Simulation summary

We ran PBEsol on tetragonal InAlSb₂ (P-4m2) and found that its volume of the conventional unit cell is 254.1 Å³ and its number of formula units Z is 2.

When tetragonal Y₅CuIn₄ (P4/mmm) is calculated with PET-OMat-S (machine-learned potential), the unit cell volume (Z = 1) is 255.1 Å³ and the volume per atom is 25.51 Å³.

We ran HSE06 on Ba2ZrPdO6 (Fm-3m) and found that its conventional cell volume is 542.2 Å³, its number of atoms in the cell is 40 and its volume per atom is 13.56 Å³.

When monoclinic Cs₂AuCuO₂ (C2/m) is calculated with r2SCAN, the unit cell volume is 338.0 Å³ and the number of atoms in the cell is 12.

We ran MACE-MPA-0 (machine-learned potential) on tetragonal ordered Zr₀.₅Ti₀.₅O₂ (P-4m2) and found that its cell volume V is 66.38 Å³ and its number of atoms in the cell is 6.

We ran r²SCAN+U on monoclinic Cu₂CoSiO₅ (C2/m) and found that its volume of the unit cell is 425.5 Å³ and its number of atoms in the cell is 36.

When orthorhombic ZrSiO₄ (Cmc2₁) is calculated with PBE, the unit cell volume is 572.4 Å³ and the number of formula units Z is 4.

We ran MACE-MPA-0 (machine-learned potential) on rhombohedral SrSn₂As₂ (R-3m) and found that its unit cell volume (hexagonal axes) is 426.5 Å³ and its number of formula units Z is 3.

We ran PBE+D3 on monoclinic Tl₂Hg₃S₄ (C2/c) and found that its conventional cell volume (36 atoms) is 927.7 Å³.

We ran rVV10 on trigonal PtZr₂S₃Se₃ (P3m1) and found that its unit cell volume is 209.6 Å³ and its number of formula units Z is 1.

We ran r2SCAN on orthorhombic BiIn₂RuO₈ (Cmmm) and found that its volume of the unit cell is 302.4 Å³, its number of formula units Z is 2 and its volume per atom is 12.60 Å³.

When scheelite LaNbO₄ is calculated with r2SCAN, the unit cell volume is 339.8 Å³ and the number of formula units Z is 4.

When orthorhombic HfVAl (Cmcm) is calculated with r2SCAN, the volume of the unit cell (12 atoms) is 206.2 Å³.

When cubic CdHfF₆ (Fm-3m) is calculated with r2SCAN, the unit-cell volume is 600.3 Å³ and the number of formula units Z is 4.

We ran r²SCAN+rVV10 on Ga3AlO6 (Pna21) and found that its unit-cell volume is 391.2 Å³ and its number of atoms in the cell is 40.

When trigonal GeSi₃ (P3m1) is calculated with r2SCAN, the unit cell volume is 165.5 Å³ and the number of formula units Z is 2.

When TaTi3O8 (R-3) is calculated with r2SCAN, the conventional cell volume (hexagonal axes, 36 atoms) is 356.8 Å³ and the volume per atom is 9.911 Å³.

We ran r2SCAN on rhombohedral HfTi₂V₂N₅ (R3m) and found that its cell volume V (hexagonal axes) is 287.3 Å³ and its number of atoms in the cell is 30.

We ran r2SCAN on cubic Li₂MnSn (F-43m) and found that its unit-cell volume is 281.0 Å³, its number of formula units Z is 4 and its volume per atom is 17.56 Å³.

When tetragonal Ca₂AuAl₇ (P4mm) is calculated with SG4, the unit cell volume is 201.5 Å³ and the number of formula units Z is 1.

We ran HSE06 on orthorhombic Ti₂NbMoN₂ (Imm2) and found that its conventional cell volume is 149.2 Å³, its number of formula units Z is 2 and its volume per atom is 12.43 Å³.

When rhombohedral Rb₂SBr₃I₃ (R3m) is calculated with PET-OMat-S+D3(BJ) (machine-learned potential), the unit-cell volume (hexagonal axes, 27 atoms) is 947.4 Å³.

When monoclinic Ta₃RuCN₃ (Pm) is calculated with optPBE-vdW, the unit cell volume (Z = 1) is 88.99 Å³ and the volume per atom is 11.12 Å³.

We ran r²SCAN+U on monoclinic Np₂NCl₃ (C2/m) and found that its cell volume V is 603.8 Å³ and its number of atoms in the cell is 24.

We ran r2SCAN on orthorhombic MgZn₂Se₃ (Imm2) and found that its unit cell volume (12 atoms) is 286.7 Å³ and its volume per atom is 23.89 Å³.

We ran PBE on Ti6GaPb (P-6m2) and found that its cell volume V (8 atoms) is 140.8 Å³ and its volume per atom is 17.59 Å³.

When zinc blende AlN is calculated with HSE06, the cell volume (8 atoms) is 83.13 Å³ and the volume per atom is 10.39 Å³.

When TaWSe2Te2 (P3m1) is calculated with r²SCAN+rVV10, the unit cell volume (6 atoms) is 143.2 Å³.

We ran HSEsol on monoclinic SrMgF₄ (P2₁) and found that its volume of the conventional unit cell is 932.4 Å³, its number of atoms in the cell is 72 and its volume per atom is 12.95 Å³.

We ran PET-OMat-S (machine-learned potential) on monoclinic VCu₄ (C2/m) (remark: not the ground state) and found that its cell volume is 122.5 Å³ and its number of atoms in the cell is 10.

When cubic Mg₅Si₃As₆Te₂ (I-43m) is calculated with HSE06, the unit cell volume is 1633 Å³ and the number of atoms in the cell is 64.

We ran r2SCAN on rhombohedral AgO (R-3) and found that its cell volume (hexagonal axes, 48 atoms) is 626.9 Å³.